## AlFeO<sub>4</sub>Tl<sub>2</sub> (I-4)
r2SCAN+U results
E<sub>f</sub>: -1.8 eV atom⁻¹

## MgNa<sub>5</sub>SbSn (Pmmn)
r2SCAN+rVV10 results
E<sub>f</sub>: -0.4 eV atom⁻¹

## GeMgSnTe<sub>3</sub> (P3m1)
r2SCAN+rVV10 results
E<sub>f</sub>: -0.4 eV atom⁻¹

## GeTc<sub>2</sub>Ti (Fm-3m)
DFT-r2SCAN results
E<sub>f</sub>: -0.4 eV atom⁻¹

## La<sub>2</sub>LiO<sub>6</sub>Sb (R-3)
DFT-PBEsol results
E<sub>f</sub>: -2.7 eV atom⁻¹

## BaF<sub>7</sub>KNi (P2<sub>1</sub>/m)
r2SCAN+U results
E<sub>f</sub>: -2.8 eV atom⁻¹

## KNaNi2H6 (P63/mmc)
DFT-r2SCAN results
E<sub>f</sub>: -0.2 eV atom⁻¹

## BeO<sub>4</sub>S (I-4)
MACE-MPA-0 (machine-learned potential) results
E<sub>f</sub>: -2.0 eV atom⁻¹
experimental value: formation enthalpy = -1198 kJ/mol (298 K)

## LaN<sub>4</sub>Os<sub>2</sub>Sr (P4/mmm)
DFT-r2SCAN results
E<sub>f</sub>: -0.7 eV atom⁻¹

## Ba<sub>2</sub>HfS<sub>4</sub> (I4/mmm)
r2SCAN+rVV10 results
E<sub>f</sub>: -2.3 eV atom⁻¹

## GaNi<sub>2</sub>Y<sub>2</sub> (Immm)
DFT-r2SCAN results
E<sub>f</sub>: -0.6 eV atom⁻¹

## LaAl2Ge2 (P-3m1)
DFT-r2SCAN results
E<sub>f</sub>: -0.6 eV atom⁻¹

## AuBi<sub>2</sub>GdO<sub>6</sub> (P2/m)
DFT-r2SCAN results
E<sub>f</sub>: -1.7 eV atom⁻¹

## NiSnY (Pnma)
DFT-r2SCAN results
E<sub>f</sub>: -0.7 eV atom⁻¹

## La<sub>4</sub>PaRu<sub>2</sub> (C2/c)
DFT-r2SCAN results
E<sub>f</sub>: -0.4 eV atom⁻¹

## Mg<sub>2</sub>Sb<sub>2</sub>Sr (P-3m1)
DFT-r2SCAN results
E<sub>f</sub>: -0.9 eV atom⁻¹